Simulation summary

formula; space group; functional; surface formation energy [J/m2]
Cu2MgIn2S5 (312) surface; #8; r²SCAN; 0.56
γ-LiIO3 (010) surface; -; r²SCAN; 0.42